Q: What does DFT-PBEsol give for MnFeCo₆ (space group P4/mmm) (remark: doubtful)?
A: The magnetic moment is 11.77 μB per formula unit.

Task: estimate the DFT-r2SCAN result for Ca3ScTiO6 (space group R-3c).
Answer: net magnetic moment 0.00 μB/formula unit

Q: What does DFT-r2SCAN give for K3Np2O5F2 (space group I4/mmm)?
A: The net magnetic moment is 5.00 μB per formula unit.

Q: What does r²SCAN+rVV10 give for antifluorite dipotassium hexabromorhenate?
A: The total spin moment per formula unit is 0.00 μB.

Task: estimate the r²SCAN+rVV10 result for Na₂SiS₃ (space group Cmc2₁).
Answer: magnetic moment per formula unit 0.00 μB

Q: What does r²SCAN+rVV10 give for C₁₂H₁₂CoN₈O₂ (space group P2₁/c)?
A: The total magnetic moment is 0.00 μB/formula unit.

Task: estimate the r²SCAN+U+rVV10 result for NiTa₂F₁₂ (space group P1̄).
Answer: magnetic moment 2.00 μB/formula unit

Task: estimate the r²SCAN+U result for copper metastannate (space group P6₃/mmc) (remark: the magnetic order is undecided).
Answer: magnetic moment per formula unit 1.04 μB

Task: estimate the DFT-r2SCAN result for BaPdGe2 (space group Cmcm).
Answer: net moment m per formula unit 0.00 μB

Q: What does DFT-PBEsol give for Na₂US₃ (space group C2/m)?
A: The magnetic moment is 2.00 μB per formula unit.

Q: What does r²SCAN+U give for SrMgNiF₆ (space group P3̄1c)?
A: The magnetic moment per formula unit is 2.00 μB.

Task: estimate the DFT-r2SCAN result for Li₁₈Ta₁₇TcO₃₆ (space group P3m1) (remark: the magnetic order is undecided).
Answer: magnetic moment per formula unit 2.00 μB

Q: What does LAK give for CaFeMnGe2 (space group I-4m2) (remark: other calculations of this phase find no net moment)?
A: The total spin moment is 6.20 μB/formula unit.

Task: estimate the r²SCAN+U result for Cr2Te4O11 (space group P21/c).
Answer: magnetic moment per formula unit 0.00 μB

Task: estimate the DFT-r2SCAN result for Sc₃OsCl₃ (space group P2₁/m).
Answer: magnetic moment 0.00 μB/formula unit

Task: estimate the r²SCAN+rVV10 result for LiTl₂ScCl₆ (space group Fm3̄m).
Answer: magnetic moment 0.00 μB per formula unit

Task: estimate the r²SCAN+U result for CsRbCoO₃ (space group Ama2).
Answer: magnetic moment per formula unit 0.00 μB

Q: What does r²SCAN+rVV10 give for Cd₂SbI (space group I4̄2d)?
A: The total magnetic moment is 0.00 μB/formula unit.

Q: What does DFT-r2SCAN give for Li₂BaF₄ (space group P6₃22)?
A: The net magnetic moment is 0.00 μB per formula unit.

Q: What does r²SCAN+rVV10 give for Cs₂KCoF₆ (space group Fm3̄m)?
A: The magnetic moment is 0.00 μB per formula unit.

Task: estimate the DFT-r2SCAN result for K₃W₂Co₄As₆ (space group I4̄m2).
Answer: net moment per formula unit 0.00 μB

Q: What does HISS give for ilmenite-type sodium manganese trichloride (remark: other calculations of this phase find no net moment)?
A: The net moment per formula unit is 5.0 μB.

Q: What does r²SCAN+U give for Lu7FeW8O32 (space group P1)?
A: The net magnetic moment is 1.00 μB/formula unit.

Q: What does DFT-r2SCAN give for SrTi₄(AsO₄)₆ (space group R3̄)?
A: The total spin moment is 0.00 μB/formula unit.